When ordered CdS₀.₅Se₀.₅ (No. 115) is calculated with DFT-PBEsol (remark: doubtful), the lattice thermal conductivity parallel to c (300 K) is 8.458 W m⁻¹ K⁻¹.